First-principles data

According to r2SCAN+rVV10, Br4 Cu1 K1 Tl1 [P2_1/m, No. 11] has a total magnetic moment of 0.00 μB/formula unit.
At the r²SCAN level, Si2 Y1 [I4/mmm, No. 139] (remark: the magnetic order is undecided) shows a net magnetic moment of 0.5 μB/formula unit.
At the vdW-DF-C09 level, Ca1 Cu3 O12 Ru4 [Im-3, No. 204] shows a total spin moment per formula unit of 0.00 μB.
According to PBE0-1/3, I4 Li1 Mn1 Na1 [I-4, No. 82] (remark: another spin order may be lower) has a total magnetic moment of 5.00 μB per formula unit.
According to r2SCAN+SOC, L10-ordered FeAu has a total spin moment of 3.09 μB/formula unit.
At the PBE+U level, Be1 Cr1 O4 V1 [P2_1/c, No. 14] shows a net magnetisation of 0.00 μB per formula unit.
At the r²SCAN level, Ba2 Ca1 Ga6 [P6/mmm, No. 191] shows a net magnetic moment of 0.00 μB per formula unit.
According to r²SCAN, PrMoN2 [Pnma] (remark: 4f moments left out) has a magnetic moment of 0.00 μB per formula unit.
According to HSE06, As5 Cu1 Ga2 Si2 [P1, No. 1] has a net magnetic moment of 0.00 μB/formula unit.
According to r²SCAN, CaNi5Pt42 [P-6m2] has a magnetic moment of 15.01 μB/formula unit.
According to r2SCAN+rVV10, WC-type ZrSe has a net moment per formula unit of 0.00 μB.
According to r²SCAN, Mg2 N4 Si1 Zn2 [Pca2_1, No. 29] has a net moment of 0.00 μB/formula unit.
At the r2SCAN-L level, C15 TiCo2 [Fd-3m] shows a magnetic moment of 1.54 μB/formula unit.
At the r2SCANh level, InGa2N3 [Imm2] shows a net magnetic moment of 0.00 μB per formula unit.
According to r²SCAN, Te2 V1 Zr6 [P-62m, No. 189] has a net magnetic moment of 0.00 μB per formula unit.
At the r²SCAN level, In1 Mn1 O2 [Pna2_1, No. 33] shows a total magnetic moment of 0.00 μB per formula unit.
At the r2SCAN+rVV10+SOC level, Mo1 Nb1 Se3 Te1 [P3m1, No. 156] (remark: doubtful: a missing or small moment may come from starting with too little spin, or none) shows a net magnetic moment of 0.05 μB per formula unit.
According to r²SCAN, C2 Ta1 Zr2 [C2/c, No. 15] has a magnetic moment of 0.00 μB/formula unit.
At the r2SCAN+rVV10 level, Co1 Cr1 Se4 [P2/m, No. 10] shows a magnetic moment per formula unit of 2.69 μB.
At the r²SCAN level, Ca1 In2 Nb1 Ti2 [P4/mmm, No. 123] shows a magnetic moment per formula unit of 0.00 μB.
At the r²SCAN level, Cu1 Er3 Ge3 [C2/m, No. 12] (remark: 4f moments left out) shows a total spin moment per formula unit of 0.00 μB.
According to r2SCAN+rVV10, Hg3HfTe2Cl6 [P21/c] has a net moment of 0.00 μB/formula unit.
According to r²SCAN, Zr2AlN [P63/mmc] has a total spin moment of 0.00 μB per formula unit.
At the r2SCAN+rVV10 level, Al4 Mg1 O7 [R-3, No. 148] shows a magnetic moment of 0.00 μB per formula unit.